| formula | system | functional | calculated direct gap Eg,dir [eV] |
|---|---|---|---|
| antifluorite sodium oxide | uniaxial strain ε = -3% along [001] | HSE06 | 3.459 |